First-principles data

Task: estimate the r²SCAN result for CoPd₂Pt₂ (#139).
Answer: saturation magnetization 0.54 T and spin polarization ratio at the Fermi level -49 %

Q: What does r²SCAN give for InNTi₃ (#65)?
A: The saturation magnetization is 0.051 T and the spin polarization ratio at the Fermi level is 8 %.

Task: estimate the r2SCAN+U result for O₂V (#51).
Answer: saturation magnetization 0.39 T

Task: estimate the r2SCAN+U result for FeO₆PtSr₂ (#14).
Answer: saturation magnetization 0.57 T and spin polarization ratio at the Fermi level -98 %

Q: What does r2SCAN+rVV10 give for Bi₂CrSe₆Tl₃ (#12)?
A: The saturation magnetization is 0.11 T.

Task: estimate the r2SCAN+U result for Ag3FeCl2F6 (C2/m).
Answer: saturation magnetization 0.19 T and spin polarization ratio at the Fermi level 38 %

Task: estimate the r2SCAN+U result for BaCl₄Pu (#15).
Answer: saturation magnetization 0.39 T

Q: What does r2SCAN+U give for LiGaNpCl6 (P42nm)?
A: The saturation magnetization is 0.14 T.

Task: estimate the r²SCAN result for Ba₇Pt₃ (#186).
Answer: saturation magnetization 0.012 T and spin polarization ratio at the Fermi level 11 %

Q: What does r2SCAN+U give for Br₆CsTl₂U (#14)?
A: The saturation magnetization is 0.085 T.

Task: estimate the r²SCAN result for Co₂Yb (#227).
Answer: saturation magnetization 0.77 T and spin polarization ratio at the Fermi level -76 %

Q: What does r²SCAN give for Ba₄Eu₄O₁₅PtZn₃ (#186)?
A: The saturation magnetization is 0.71 T.

Q: What does r²SCAN give for Co4Ni3 (P63/m)?
A: The saturation magnetization is 1.49 T and the spin polarization ratio at the Fermi level is -62 %.

Task: estimate the r2SCAN+U result for SrFeF4 (C2/c).
Answer: saturation magnetization 0.54 T

Q: What does r2SCAN+rVV10 give for Ca₂LaN (#129)?
A: The saturation magnetization is 0.053 T and the spin polarization ratio at the Fermi level is -12 %.

Task: estimate the r2SCAN+rVV10 result for K₄NaPa₃Se₈ (#166).
Answer: saturation magnetization 0.099 T and spin polarization ratio at the Fermi level 100 %

Task: estimate the r²SCAN result for TaNiRuZn (F-43m).
Answer: saturation magnetization 0.090 T and spin polarization ratio at the Fermi level -9 %

Q: What does r2SCAN+rVV10 give for Cs₄NpTe₈Y₃ (#166)?
A: The saturation magnetization is 0.074 T.

Task: estimate the r²SCAN result for Eu3VO5(OH)3 (P21/m).
Answer: saturation magnetization 1.27 T and spin polarization ratio at the Fermi level 100 %

Task: estimate the r²SCAN result for C₂CsO₆Sr (#15).
Answer: saturation magnetization 0.070 T and spin polarization ratio at the Fermi level -100 %

Task: estimate the r2SCAN+rVV10 result for Ag4Br2Cl2F (C2/m).
Answer: saturation magnetization 0.056 T and spin polarization ratio at the Fermi level -51 %

Task: estimate the r²SCAN result for Mn₂NbTi₂ (#63).
Answer: saturation magnetization 0.044 T and spin polarization ratio at the Fermi level -18 %

Q: What does r2SCAN+rVV10 give for HfPu₂Se₆Tl₃ (#12)?
A: The saturation magnetization is 0.38 T and the spin polarization ratio at the Fermi level is 100 %.

Task: estimate the r²SCAN result for La4RhAg (C2/c).
Answer: saturation magnetization 0.018 T and spin polarization ratio at the Fermi level -1 %